Task: estimate the r2SCAN+rVV10 result for monolayer InSe on an Al(110) electrode.
Answer: unrelaxed work of separation W$_{sep}$ 0.453 J/m^2, interfacial spacing 2.70 Å and contact work function 4.071 eV

Task: estimate the r2SCAN with spin–orbit coupling result for AlCuSe$_{4}$Sn (space group I$\bar{4}$) (remark: The undoped crystal's own electrons and holes change the coefficient by 10 μV/K or more up to 10¹⁸ per cm³ at 900 K, and the second set's often at heavier doping and lower temperature too. Those values hang on the gap, and on giving electrons and holes the same relaxation time. r2SCAN usually makes a gap too narrow. HSE06 gives these bands a gap of 1.52 eV).
Answer: intrinsic carrier density at 600 K 6.9e+15 per cm³ and intrinsic carrier density at 900 K 3.8e+17 per cm³

Task: estimate the GGA-PBEsol result for Pb3ZnSTe3 (space group R3m) (remark: without LO-TO splitting).
Answer: highest phonon wavenumber at q = 0 (without LO–TO splitting) 317 cm^-1

Q: What does derived from diffusion Monte Carlo on cohesion (with LDA's fixed nodes) and from the RPA on formation and cohesion (on r2SCAN's orbitals) give for rock-salt MgSe (space group Fm-3m)?
A: The RPA underbinding in the cohesive energy is 0.14 eV/atom.

Q: What does r²SCAN give for Al$_{2}$EuMg$_{2}$N$_{4}$ (space group Cm)?
A: The E$_{form}$ is -1.25 eV/atom.

Q: What does HISS give for the (101) surface of V5S4 (space group I4/m) (8.8 Å film)?
A: The electron work function is 3.71 eV.

Task: estimate the r²SCAN result for green phase BaCuO$_{5}$Y$_{2}$ (at 600 kelvin).
Answer: κ$_{ph}$ ∥ a 2.1 W/m-K, lattice thermal conductivity along the b axis 2.6 W/m-K and κ$_{lat}$ (c axis) 2.0 W/m-K

Task: estimate the r²SCAN result for PrOBr (space group P4/nmm).
Answer: electron effective mass 0.95 m₀

Q: What does r²SCAN give for Sr2PtCu (space group P21/m)?
A: The B$_{0}$ is 42 GPa.

Q: What does HISS+SOC give for AcCaGaO$_{4}$ (space group I4mm)?
A: The calculated lowest direct bandgap is 5.663 eV.

Q: What does r²SCAN give for CoLa$_{6}$Rh (space group R$\bar{3}$)?
A: The ε″ (interband, 3 eV) is 10 and the ε″ (interband, 5 eV) is 4.2.

Task: estimate the r²SCAN result for ScHf3 (space group P63/mmc).
Answer: ε″ (interband, 0.5 eV) 44, ε″ (interband, 0.75 eV) 33, ε″ (interband, 1 eV) 39, ε″ (interband, 1.25 eV) 29, ε″ (interband, 1.5 eV) 23 and ε″ (interband, 2 eV) 21